Computed values

Na2ZnGeTe4 in #82 / GGA-PBEsol (remark: doubtful: it relaxed to a cell whose proportions differ from the given one's by over 8%) / calculated smallest direct gap 1.202 eV
I4/mmm Pt2Si(112) on Cmc21 BaMgF4(010) / r2SCAN+rVV10 (remark: this method failed a lab check: work of separation) / work of separation 0.52 J/m²
CaFeCoB2 in #119 / r²SCAN / shear modulus 67.2 GPa / Young's modulus 166 GPa / Poisson ratio 0.23 / density 4.60 g/cm³ / hydrostatic bulk modulus 98.7 GPa / universal anisotropy index 0.98
MgCdSeS in #160, conduction electrons / r2SCAN with spin–orbit coupling / Seebeck coefficient at 600 K (doping 1e+18 per cm³) -369 μV/K / Seebeck coefficient at 600 K (doping 1e+19 per cm³) -183 μV/K / Seebeck coefficient at 600 K (doping 1e+20 per cm³) -58 μV/K
KRaSiO3(OH) in P21 / r²SCAN / field gradient Vzz (H) 2.69 ×10²¹ V/m² / field gradient's asymmetry (H) 0.08 / quadrupole coupling size (H) 0.186 MHz / highest NQR line (H) 0.143 MHz / field gradient Vzz (Si) 3.86 ×10²¹ V/m² / field gradient's asymmetry (Si) 0.37
Zn2InPN4 in Pmn21, N 1s core level / HSE / binding energy from the valence band top 394.92 eV
W2TaSi2C5 in #156 / GGA-PBEsol / lowest optical phonon at the zone centre (negative if imaginary) 45.52 cm⁻¹
Na6TiCl8 in R-3m / r2SCAN+U / magnetisation 0.067 T
GaAlSSe2 in #9 / r²SCAN / lowest optical phonon at the zone centre (negative if imaginary) 67.57 cm⁻¹
CaCo2Si4O12 in #5 / HSE / sizes of the largest moments within atomic spheres (Co) 3.16 μB / sizes of the largest moments within atomic spheres (O) 0.13 μB
Ba2NbMoO6 in #225 / HSE / calculated band gap 1.18 eV
Mo3IrCuAl3 in P3m1 / r²SCAN (remark: doubtful: the average over energy may be far from the value at the Fermi level itself, and can even change the other way) / density of states within about 0.2 eV of the Fermi level 0.454 states/eV per atom
NbMn2Al5 in #139 / r²SCAN / volume 14.5 Å³/atom
CaPdN in #131 / r²SCAN / field gradient Vzz (Ca) -0.61 ×10²¹ V/m² / field gradient's asymmetry (Ca) 0.00 / quadrupole coupling size (Ca) 0.603 MHz / highest NQR line (Ca) 0.129 MHz / field gradient Vzz (N) -1.42 ×10²¹ V/m² / field gradient's asymmetry (N) 0.17
YZrZn3 in #63 / r²SCAN / unscreened plasma energy of free electrons 3.78 eV / least unscreened plasma energy over polarisations 2.26 eV / lowest plasmon 14.21 eV / plasmonic quality −ε1/ε2 at 633 nm 0.46 / sunlight absorbed by an opaque piece 42 % / daylight through a 10 nm film 41 %
cubic LaZn (110) deposited on tetragonal PbTiO3 (100) / r2SCAN+rVV10 (remark: this method failed a lab check: work of separation) / work of separation 2.38 J/m²
In3Sn2Bi2 in #71 / r2SCAN+rVV10 / band centre from the Fermi level (filled shells, Sn 5p) -3.05 eV / electrons per atom (filled shells, Bi 6s) 1.8 / band centre from the Fermi level (filled shells, Bi 6s) -10.78 eV / electrons per atom (filled shells, Bi 6p) 3.0 / band centre from the Fermi level (filled shells, Bi 6p) -3.02 eV
Li2GeSSe2 in #44 / HSE / energy of formation -0.88 eV/atom
hexagonal NbN (10-10) deposited on tetragonal LaOBr (001) / r2SCAN+rVV10 (remark: this method failed a lab check: work of separation) / work of separation 0.34 J/m²
Sc3GeTe2 in #15 / r²SCAN / resistivity times mean free path along worst axis 29.0 ×10⁻¹⁶ Ω m²
B-Ta2O5, B substituting for O, site 8f at 0.11 0.45 0.97 / r2SCAN with HSE06 band edges (remark: further charges may be stable) / emission width at 300 K (hole capture at charge 0) 0.54 eV
ZrN (001) covered by Os (0001) / r2SCAN+rVV10 / work of separation 3.38 J/m² / work of adhesion (at most twice the metal's surface energy) 3.38 J/m² / contact angle 94 degrees / spacing 2.51 Å
BaLaZnNbO6 in P1, at 300 K / r²SCAN / median free path (heat carriers) 20 nm / median speed (heat carriers) 2.9 km/s / median lifetime (heat carriers) 5.8 ps
MnRhO4 in #109 / r²SCAN / bulk modulus 261 GPa